Calculated properties

At the r2SCAN with spin–orbit coupling level, holes in O4Pb3 in Pbam shows a Seebeck coefficient at 900 K (doping 1e+18 per cm³) of 585 μV/K, a Seebeck coefficient at 900 K (doping 1e+19 per cm³) of 390 μV/K, a Seebeck coefficient at 900 K (doping 1e+20 per cm³) of 208 μV/K and a Seebeck coefficient at 900 K (doping 1e+21 per cm³) of 101 μV/K.
According to HSE06 with spin–orbit coupling, holes in 2H-MoTe2 in P63/mmc has a Seebeck coefficient at 900 K (doping 1e+18 per cm³) of 556 μV/K, a Seebeck coefficient at 900 K (doping 1e+19 per cm³) of 520 μV/K, a Seebeck coefficient at 900 K (doping 1e+20 per cm³) of 325 μV/K and a Seebeck coefficient at 900 K (doping 1e+21 per cm³) of 147 μV/K.
According to HSE06 with spin–orbit coupling, holes in rhombohedral Al4C3 in R-3m has a Seebeck coefficient at 900 K (doping 1e+18 per cm³) of 767 μV/K, a Seebeck coefficient at 900 K (doping 1e+19 per cm³) of 569 μV/K, a Seebeck coefficient at 900 K (doping 1e+20 per cm³) of 371 μV/K and a Seebeck coefficient at 900 K (doping 1e+21 per cm³) of 174 μV/K.
According to HSE06 with spin–orbit coupling, holes in MgS in R3m has a Seebeck coefficient at 900 K (doping 1e+18 per cm³) of 816 μV/K, a Seebeck coefficient at 900 K (doping 1e+19 per cm³) of 617 μV/K, a Seebeck coefficient at 900 K (doping 1e+20 per cm³) of 420 μV/K and a Seebeck coefficient at 900 K (doping 1e+21 per cm³) of 234 μV/K.
According to r2SCAN with spin–orbit coupling, electron carriers in GaInS3TeZn in P1 has a Seebeck coefficient at 900 K (doping 1e+18 per cm³) of -470 μV/K, a Seebeck coefficient at 900 K (doping 1e+19 per cm³) of -279 μV/K and a Seebeck coefficient at 900 K (doping 1e+20 per cm³) of -136 μV/K.
At the HSE06 with spin–orbit coupling level, holes in Hf2Se3S3 in Pm shows a Seebeck coefficient at 900 K (doping 1e+18 per cm³) of 590 μV/K, a Seebeck coefficient at 900 K (doping 1e+19 per cm³) of 404 μV/K, a Seebeck coefficient at 900 K (doping 1e+20 per cm³) of 211 μV/K and a Seebeck coefficient at 900 K (doping 1e+21 per cm³) of 68 μV/K.
According to r2SCAN with spin–orbit coupling, electrons in Pt2CdZn in P4/mmm (remark: The undoped crystal's own electrons and holes change the coefficient by 10 μV/K or more up to 10²¹ per cm³ at 300 K, up to 10²¹ at 600 K and up to 10²¹ at 900 K, and the second set's often at heavier doping and lower temperature too. Those values hang on the overlap, and on giving electrons and holes the same relaxation time) has a Seebeck coefficient at 900 K (doping 1e+18 per cm³) of 0 μV/K, a Seebeck coefficient at 900 K (doping 1e+19 per cm³) of 0 μV/K, a Seebeck coefficient at 900 K (doping 1e+20 per cm³) of 0 μV/K and a Seebeck coefficient at 900 K (doping 1e+21 per cm³) of -1 μV/K.
At the HSE06 with spin–orbit coupling level, electrons in PbZrO3 in Pbam shows a Seebeck coefficient at 900 K (doping 1e+18 per cm³) of -557 μV/K, a Seebeck coefficient at 900 K (doping 1e+19 per cm³) of -362 μV/K, a Seebeck coefficient at 900 K (doping 1e+20 per cm³) of -188 μV/K and a Seebeck coefficient at 900 K (doping 1e+21 per cm³) of -67 μV/K.
At the r2SCAN with spin–orbit coupling level, holes in BaMo2TeO9 in P21 (remark: The holes are so heavy that they may hop rather than move in bands, which the calculation assumes) shows a Seebeck coefficient at 900 K (doping 1e+18 per cm³) of 806 μV/K, a Seebeck coefficient at 900 K (doping 1e+19 per cm³) of 608 μV/K, a Seebeck coefficient at 900 K (doping 1e+20 per cm³) of 409 μV/K and a Seebeck coefficient at 900 K (doping 1e+21 per cm³) of 210 μV/K.
According to r2SCAN with spin–orbit coupling, electron carriers in P2S8Zn3 in P-4n2 has a Seebeck coefficient at 900 K (doping 1e+18 per cm³) of -667 μV/K, a Seebeck coefficient at 900 K (doping 1e+19 per cm³) of -469 μV/K, a Seebeck coefficient at 900 K (doping 1e+20 per cm³) of -274 μV/K and a Seebeck coefficient at 900 K (doping 1e+21 per cm³) of -107 μV/K.
According to HSE06 with spin–orbit coupling, holes in SSe2Zr in P21/m has a Seebeck coefficient at 900 K (doping 1e+18 per cm³) of 653 μV/K, a Seebeck coefficient at 900 K (doping 1e+19 per cm³) of 573 μV/K, a Seebeck coefficient at 900 K (doping 1e+20 per cm³) of 376 μV/K and a Seebeck coefficient at 900 K (doping 1e+21 per cm³) of 182 μV/K.
According to r2SCAN with spin–orbit coupling, holes in SnB2S4 in Cccm has a Seebeck coefficient at 900 K (doping 1e+18 per cm³) of 685 μV/K, a Seebeck coefficient at 900 K (doping 1e+19 per cm³) of 486 μV/K, a Seebeck coefficient at 900 K (doping 1e+20 per cm³) of 290 μV/K and a Seebeck coefficient at 900 K (doping 1e+21 per cm³) of 106 μV/K.
At the HSE06 with spin–orbit coupling level, holes in Sr2CaWO6 in Fm-3m shows a Seebeck coefficient at 900 K (doping 1e+18 per cm³) of 848 μV/K, a Seebeck coefficient at 900 K (doping 1e+19 per cm³) of 650 μV/K, a Seebeck coefficient at 900 K (doping 1e+20 per cm³) of 451 μV/K and a Seebeck coefficient at 900 K (doping 1e+21 per cm³) of 253 μV/K.
At the HSE06 with spin–orbit coupling level, electron carriers in orthorhombic N5Ta3 shows a Seebeck coefficient at 900 K (doping 1e+18 per cm³) of -638 μV/K, a Seebeck coefficient at 900 K (doping 1e+19 per cm³) of -440 μV/K, a Seebeck coefficient at 900 K (doping 1e+20 per cm³) of -250 μV/K and a Seebeck coefficient at 900 K (doping 1e+21 per cm³) of -107 μV/K.
According to r2SCAN with spin–orbit coupling, electrons in Pd2P2O7 in C2/c (remark: The undoped crystal's own electrons and holes change the coefficient by 10 μV/K or more up to 10¹⁸ per cm³ at 900 K, and the second set's often at heavier doping and lower temperature too. Those values hang on the gap, and on giving electrons and holes the same relaxation time. r2SCAN usually makes a gap too narrow. HSE06 gives these bands a gap of 2.85 eV) has a Seebeck coefficient at 900 K (doping 1e+18 per cm³) of -643 μV/K, a Seebeck coefficient at 900 K (doping 1e+19 per cm³) of -568 μV/K, a Seebeck coefficient at 900 K (doping 1e+20 per cm³) of -375 μV/K and a Seebeck coefficient at 900 K (doping 1e+21 per cm³) of -184 μV/K.
At the HSE06 with spin–orbit coupling level, electron carriers in marcasite-type FeP2 shows a Seebeck coefficient at 900 K (doping 1e+18 per cm³) of -729 μV/K, a Seebeck coefficient at 900 K (doping 1e+19 per cm³) of -532 μV/K, a Seebeck coefficient at 900 K (doping 1e+20 per cm³) of -336 μV/K and a Seebeck coefficient at 900 K (doping 1e+21 per cm³) of -163 μV/K.
According to r2SCAN with spin–orbit coupling, holes in ordered Ga0.5Al1.5O3 in P-1 has a Seebeck coefficient at 900 K (doping 1e+18 per cm³) of 799 μV/K, a Seebeck coefficient at 900 K (doping 1e+19 per cm³) of 601 μV/K, a Seebeck coefficient at 900 K (doping 1e+20 per cm³) of 403 μV/K and a Seebeck coefficient at 900 K (doping 1e+21 per cm³) of 208 μV/K.
At the r2SCAN with spin–orbit coupling level, holes in ordered Sn0.8Ge0.2Se in I4 (remark: The undoped crystal's own electrons and holes change the coefficient by 10 μV/K or more up to 10¹⁹ per cm³ at 600 K and up to 10²⁰ at 900 K, and the second set's often at heavier doping and lower temperature too. Those values hang on the gap, and on giving electrons and holes the same relaxation time. r2SCAN usually makes a gap too narrow. HSE06 gives these bands a gap of 0.34 eV) shows a Seebeck coefficient at 900 K (doping 1e+18 per cm³) of 9 μV/K, a Seebeck coefficient at 900 K (doping 1e+19 per cm³) of 83 μV/K, a Seebeck coefficient at 900 K (doping 1e+20 per cm³) of 233 μV/K and a Seebeck coefficient at 900 K (doping 1e+21 per cm³) of 105 μV/K.
At the r2SCAN with spin–orbit coupling level, holes in LaO6TaTi in C2 shows a Seebeck coefficient at 900 K (doping 1e+18 per cm³) of 851 μV/K, a Seebeck coefficient at 900 K (doping 1e+19 per cm³) of 653 μV/K, a Seebeck coefficient at 900 K (doping 1e+20 per cm³) of 455 μV/K and a Seebeck coefficient at 900 K (doping 1e+21 per cm³) of 260 μV/K.
At the r2SCAN with spin–orbit coupling level, electrons in TiSn2O4 in P42/mbc (remark: The undoped crystal's own electrons and holes change the coefficient by 10 μV/K or more up to 10¹⁸ per cm³ at 900 K, and the second set's often at heavier doping and lower temperature too. Those values hang on the gap, and on giving electrons and holes the same relaxation time. r2SCAN usually makes a gap too narrow) shows a Seebeck coefficient at 900 K (doping 1e+18 per cm³) of -605 μV/K, a Seebeck coefficient at 900 K (doping 1e+19 per cm³) of -561 μV/K, a Seebeck coefficient at 900 K (doping 1e+20 per cm³) of -366 μV/K and a Seebeck coefficient at 900 K (doping 1e+21 per cm³) of -175 μV/K.
According to r2SCAN with spin–orbit coupling, holes in half-Heusler AsIrTi (remark: The undoped crystal's own electrons and holes change the coefficient by 10 μV/K or more up to 10¹⁸ per cm³ at 900 K, and the second set's often at heavier doping and lower temperature too. Those values hang on the gap, and on giving electrons and holes the same relaxation time. r2SCAN usually makes a gap too narrow. HSE06 gives these bands a gap of 1.42 eV) has a Seebeck coefficient at 900 K (doping 1e+18 per cm³) of 429 μV/K, a Seebeck coefficient at 900 K (doping 1e+19 per cm³) of 512 μV/K, a Seebeck coefficient at 900 K (doping 1e+20 per cm³) of 325 μV/K and a Seebeck coefficient at 900 K (doping 1e+21 per cm³) of 171 μV/K.
According to HSE06 with spin–orbit coupling, electron carriers in CdHgOSe in Pca21 has a Seebeck coefficient at 900 K (doping 1e+18 per cm³) of -108 μV/K and a Seebeck coefficient at 900 K (doping 1e+19 per cm³) of -107 μV/K.
According to HSE06 with spin–orbit coupling, electron carriers in BaN8OSi6 in Imm2 has a Seebeck coefficient at 900 K (doping 1e+18 per cm³) of -760 μV/K, a Seebeck coefficient at 900 K (doping 1e+19 per cm³) of -562 μV/K, a Seebeck coefficient at 900 K (doping 1e+20 per cm³) of -364 μV/K and a Seebeck coefficient at 900 K (doping 1e+21 per cm³) of -172 μV/K.
At the r2SCAN with spin–orbit coupling level, holes in Nb2O5 in C2 shows a Seebeck coefficient at 900 K (doping 1e+18 per cm³) of 727 μV/K, a Seebeck coefficient at 900 K (doping 1e+19 per cm³) of 528 μV/K, a Seebeck coefficient at 900 K (doping 1e+20 per cm³) of 334 μV/K and a Seebeck coefficient at 900 K (doping 1e+21 per cm³) of 164 μV/K.